First-principles data

Within r2SCAN meta-GGA, Sc8ZrN6 (C2/m) (partner: Cu(111)) is found to have a r2SCAN work of adhesion to Cu(111) of 2.35 J m-2, a wetting ratio W$_{ad}$/2γ with Cu(111) (r²SCAN) of 0.75 and an interfacial energy with Cu(111) (r2SCAN) of 0.90 J m-2.